Computed values

According to r²SCAN, Ge in place of Al or Ga at the interface of AlAs on GaAs(001) (1.56×10¹⁴ per cm²) has a site energy when replacing gallium in the interior of GaAs, with the main interface site taken as zero of 0.03 eV, an energy change on moving the impurity from the main interface site to the gallium site in the eighth atomic layer of GaAs of 0.03 eV, a total energy with the impurity replacing Ga in the fourth atomic layer of GaAs minus that with it at the main interface site of 0.05 eV, a relative energy (Ga site in the 2nd atomic layer of GaAs vs. main interface site) of 0.03 eV, an energy on the Al site in the first atomic layer of AlAs relative to the main interface site of 0.00 eV and a site energy when replacing aluminum in the interior of AlAs, with the main interface site taken as zero of 0.01 eV.